First-principles data

r2SCAN run on Y3ZrN4 (space group Cmmm) finished: resistivity at 300 K of a square wire 8 nm wide in r2SCAN, with any correction for spin-orbit coupling = 34.1 μΩ cm, Drude lifetime of the electrons at 300 K = 12.9 fs, phonon-limited resistivity at 77 K by Ziman's formula in r2SCAN, with any correction for spin-orbit coupling = 0.97 μΩ cm, plasma energy in r2SCAN = 4.80 eV, rise of the phonon-limited resistivity with temperature at 300 K in r2SCAN, with any correction for spin-orbit coupling = 0.468 % per K, ratio of the highest to the lowest resistivity by direction in r2SCAN, with any correction for spin-orbit coupling = 1.03